triclinic ZnSnSiO<sub>5</sub> in P-1 / PET-MAD, harmonic, on a structure that the potential relaxed and DFT didn't / MLIP ratio of the top to the bottom of the first phonon gap (1 if gapless) 1.03 / zero-point energy from a machine-learned potential 79.6 meV per atom / vibrational entropy at 298 K by a learned potential 140.8 J/(mol K)
orthorhombic WCo<sub>2</sub>B<sub>4</sub> in Immm / DFT (r2SCAN) / energy above the hull (EAH) 36 meV per atom / atomization energy per atom 6.31 eV per atom / N(E<sub>F</sub>) 0.22 per eV per atom / Sommerfeld parameter γ from the bare DOS at E<sub>F</sub> 3.71 mJ/(mol K²) / volumetric mass density 10.07 g cm⁻³ / formation energy per atom including spin-orbit coupling -0.275 eV per atom
tetragonal Cu<sub>2</sub>InO<sub>4</sub> in I4<sub>1</sub>/a / DFT (r2SCAN) / C<sub>v</sub>(50 K) 18.2 J/(mol K) / C<sub>v</sub>(100 K) 53.2 J/(mol K) / C<sub>v</sub>(200 K) 106.4 J/(mol K) / C<sub>v</sub>(298 K) 134.4 J/(mol K) / C<sub>v</sub>(600 K) 162.4 J/(mol K) / C<sub>v</sub>(1000 K) 170.1 J/(mol K)
Y3Rh2Ge4 in C2/m / DFT (r2SCAN) / energy above the hull (EAH) 11 meV per atom / atomization energy per atom 5.27 eV per atom / N(E<sub>F</sub>) 0.51 per eV per atom / Sommerfeld parameter γ from the bare DOS at E<sub>F</sub> 10.80 mJ/(mol K²) / volumetric mass density 7.13 g cm⁻³
cubic RhSn<sub>2</sub> in Fm-3m, at the lattice parameters of PtSn<sub>2</sub> / PBEsol+DMFT / Sommerfeld constant 2.991 mJ/(mol K²)
hexagonal Ti<sub>4</sub>InN<sub>2</sub>S in P-6m2 / PBEsol+DMFT / Sommerfeld constant 11.752 mJ/(mol K²)
Ta3Nb3Pd2 in C2/m / DFT (r2SCAN) / energy above the hull (EAH) 89 meV per atom / atomization energy per atom 6.54 eV per atom / N(E<sub>F</sub>) 0.86 per eV per atom / Sommerfeld parameter γ from the bare DOS at E<sub>F</sub> 16.24 mJ/(mol K²) / volumetric mass density 12.44 g cm⁻³ / formation energy per atom including spin-orbit coupling -0.120 eV per atom
tetragonal Pt<sub>8</sub>NiPd in P4/m, -1.6% (001) biaxial strain / PBEsol+DMFT / Sommerfeld constant 47.13 mJ/(mol K²)
orthorhombic Ba<sub>3</sub>MgGe<sub>2</sub> in Ibam / DFT (r2SCAN) / S<sub>vib</sub> at 50 K 52.8 J/(mol K) / S<sub>vib</sub> at 100 K 123.6 J/(mol K) / S<sub>vib</sub> at 200 K 216.0 J/(mol K) / S<sub>vib</sub> at 298 K 273.6 J/(mol K) / S<sub>vib</sub> at 600 K 376.8 J/(mol K) / S<sub>vib</sub> at 1000 K 453.0 J/(mol K)
monoclinic Zr<sub>4</sub>Ni<sub>2</sub>In<sub>5</sub> in P2/m / DFT (r2SCAN) / energy above the hull (EAH) 13 meV per atom / atomization energy per atom 4.46 eV per atom / N(E<sub>F</sub>) 0.45 per eV per atom / Sommerfeld parameter γ from the bare DOS at E<sub>F</sub> 11.6 mJ/(mol K²) / volumetric mass density 7.85 g cm⁻³
tetragonal Mg<sub>5</sub>CuZn<sub>4</sub> in P4/mmm / DFT (r2SCAN) / energy above the hull (EAH) 73 meV per atom / atomization energy per atom 1.90 eV per atom / N(E<sub>F</sub>) 0.31 per eV per atom / Sommerfeld parameter γ from the bare DOS at E<sub>F</sub> 7.2 mJ/(mol K²) / volumetric mass density 4.39 g cm⁻³
LaPd2Al5 in Immm / DFT (r2SCAN) / energy above the hull (EAH) 0.0 meV per atom / atomization energy per atom 4.52 eV per atom / N(E<sub>F</sub>) 0.30 per eV per atom / Sommerfeld parameter γ from the bare DOS at E<sub>F</sub> 5.60 mJ/(mol K²) / volumetric mass density 5.44 g cm⁻³